La₈CoPd₂ (C2/m, no. 12)
functional: r²SCAN
resistivity times mean free path along worst axis: 39.1 ×10⁻¹⁶ Ω m²
spin polarisation of current: 16 %

Ti₈C₃N₂ (C2/m, no. 12)
functional: r²SCAN
resistivity times mean free path along worst axis: 28.9 ×10⁻¹⁶ Ω m²

Y₆AgAl₃ (P2₁/m, no. 11)
functional: r²SCAN
resistivity times mean free path along worst axis: 50.9 ×10⁻¹⁶ Ω m²
spin polarisation of current: -8 %

Mg2Ti4CN (P-3m1)
functional: r²SCAN
resistivity times mean free path along worst axis: 42.3 ×10⁻¹⁶ Ω m²